Simulation summary

At the r²SCAN level, CaZnSn [P4/nmm] shows a resistivity times mean free path, ρλ (along c) of 125.5 10⁻¹⁶ Ω m².
At the HSE06 level, the L12 ScRh3 (111) surface (film thickness 6.7 Å) shows a calculated band gap of 0.00 eV.
At the r²SCAN level, vanadium aluminum carbide [R3m] shows an electron phonon coupling lambda of 0.39, a three lowest branches share of lambda of 35 %, a superconducting temperature of 0.50 K, a superconducting temperature anisotropic of 0.48 K, a superconducting temperature by McMillan's formula of 0.58 K and a superconducting temperature by Allen and Dynes formula of 0.58 K.
At the r²SCAN level, Ba4Cu2O7 [P2_1/c] (at T = 600 K) shows a median free path (heat carriers) of 25 nm, a median speed (heat carriers) of 2.5 km/s and a median lifetime (heat carriers) of 8.4 ps.